First-principles data

Formula	Symmetry	Theory	Convex hull distance ΔE_hull [meV per atom]	Density [g/cm3]
Dy3PmLi4Se8	R-3m	DFT (r2SCAN)	2	5.71